DFT results

| Crystal | Space group | Method | Result |
|---|---|---|---|
| ZrGeTe3Se | Cmc21 | r²SCAN+rVV10 | highest hole effective mass in any crystal direction 0.98 m_e; splitting between the top two valence bands at the VBM 0.41 eV; smallest vertical gap to the next band up among states near the conduction band edge 0.00 eV; smallest separation ΔE_min to the next band for near-edge hole states 0.25 eV; abs(E_c↑ − E_c↓) 0.00 eV; splitting between the spin-up and spin-down valence band maxima 0.00 eV |
| SrBaO₂ | R3̄m, rhombohedral | r2SCAN | average electron effective mass 0.66 m_e |